Calculated properties

| Crystal | Space group | Theory | Result |
|---|---|---|---|
| monoclinic Ag1 S3 Se1 Y5 | Cm | r2SCAN | conventional cell volume 453.6 Å³; number of atoms in the cell 20 |
| Ga1 N1 | - | PBEsol | unit-cell volume (Z = 2) 46.16 Å³ |
| ZnGeTe2 | P3m1 | r2SCAN | cell volume (Z = 1) 114.6 Å³ |
| CuNb | Pm-3m | PET-OMat-S (machine-learned potential) | conventional cell volume 30.69 Å³; number of atoms in the cell 2 |
| triclinic Ba3 Br2 N4 Sr1 | P1 | LDA | volume of the unit cell 222.9 Å³; number of atoms in the cell 10 |
| monoclinic Cr3Se4 | - | PET-OMat-S (machine-learned potential) | volume of the unit cell 281.0 Å³; number of atoms in the cell 14 |
| tetragonal Ag2 Li1 Sb1 Se4 | I-42m | HSE06 | cell volume V (Z = 2) 438.1 Å³; volume per atom 27.38 Å³ |
| trigonal Ba1 Ge1 Ir1 O6 | P312 | r2SCAN | unit cell volume (9 atoms) 131.9 Å³ |
| tetragonal Hf3 Nb1 O8 | P-4m2 | PBEsol | conventional cell volume 128.2 Å³; number of formula units Z 1 |
| Ga5As2Sb3 | R3m | SevenNet-l3i5+D3(BJ) (machine-learned potential) | conventional cell volume (hexagonal axes) 772.5 Å³; number of atoms in the cell 30 |
| tetragonal La2 O4 Sr1 | I-42d | r2SCAN | cell volume V (Z = 4) 429.5 Å³ |
| monoclinic Ba1 Co2 Cs1 O5 | Cm | r2SCAN+U | unit cell volume (18 atoms) 304.4 Å³ |
| trigonal Cd1 Pb1 S3 Sn1 | P3m1 | LDA | volume of the unit cell 133.4 Å³; number of atoms in the cell 6 |
| orthorhombic Se1 Te3 Zn4 | Amm2 | PBEsol | volume of the conventional unit cell 424.5 Å³; number of formula units Z 2; volume per atom 26.53 Å³ |
| hexagonal Lu5 Sn3 | P63/mcm | PBEsol | cell volume (Z = 2) 406.0 Å³ |
| monoclinic As1 Ga2 S3 Sc1 | Cm | LDA | unit-cell volume 324.3 Å³; number of formula units Z 2 |